Q: What does SevenNet-0 (machine-learned potential) give for HfTiN2 (P4/mmm)?
A: The conventional cell volume is 43.09 Å³, the number of atoms in the cell is 4 and the volume per atom is 10.77 Å³.

Task: estimate the PET-MAD-S 1.6 (machine-learned potential) result for monoclinic Pb2AsPS6 (No. 12).
Answer: conventional cell volume 425.1 Å³ and number of atoms in the cell 20

Q: What does r2SCAN give for triclinic BaGeB2Se6 (No. 1)?
A: The conventional cell volume is 233.5 Å³ and the number of atoms in the cell is 10.

Task: estimate the MACE-MPA-0 (machine-learned potential) result for trigonal In3Al2GaO9 (No. 164).
Answer: conventional cell volume (15 atoms) 165.1 Å³ and volume per atom 11.01 Å³